Simulation summary

With r2SCAN+rVV10, we obtain for BaCa2SnBr8 (space group P2/m) an energy above hull of 63 meV/atom, a cohesive energy of 3.76 eV/atom, a density of 3.83 g/cm³ and a formation energy with spin-orbit coupling of -1.928 eV/atom. Calculations on KNiPS₄ (space group #136) with r2SCAN+rVV10 yield an energy above hull of 19 meV/atom, a cohesive energy of 3.81 eV/atom and a density of 2.38 g/cm³. Calculations on KSnH3 (space group P21/m) with r2SCAN meta-GGA yield an energy above hull of 46 meV/atom, a cohesive energy of 2.34 eV/atom, a density of 2.79 g/cm³ and a formation energy with spin-orbit coupling of -0.114 eV/atom. With r2SCAN+U, we obtain for Ca2CrSbO6 (space group P21/c) an energy above hull of 0.0 meV/atom, a density of 5.06 g/cm³ and a formation energy with spin-orbit coupling of -2.634 eV/atom. With r2SCAN+U, we obtain for conichalcite (CaCu(AsO₄)(OH)) an energy above hull of 0.0 meV/atom and a density of 4.34 g/cm³. Measurements on it find a density of 4.33 g/cm³ (higginsite, single crystal). Calculations on ordered Mg₂Ge₀.₅Si₀.₅ (space group #166) with r2SCAN meta-GGA yield an energy above hull of 0.0 meV/atom, a cohesive energy of 2.84 eV/atom and a density of 2.57 g/cm³. Calculations on Li2NpSnCl8 (space group P-1) with r2SCAN+U yield an energy above hull of 85 meV/atom and a density of 3.21 g/cm³. Calculations on C₁₈H₄₈Si₄Sn (space group #146) with r2SCAN+rVV10 yield an energy above hull of 82 meV/atom, a cohesive energy of 4.03 eV/atom, a density of 1.26 g/cm³ and a formation energy with spin-orbit coupling of -0.172 eV/atom.